First-principles data

Fe2SrKI8 in P1
functional: r²SCAN+U+rVV10
electric field gradient Vzz at K: -0.93 ×10²¹ V/m²
EFG asymmetry parameter η at the K site: 0.96
magnitude of the K quadrupole coupling constant: 1.36 MHz
highest-frequency K NQR line: 0.776 MHz
electric field gradient Vzz at Sr: -3.01 ×10²¹ V/m²
EFG asymmetry parameter η at the Sr site: 0.59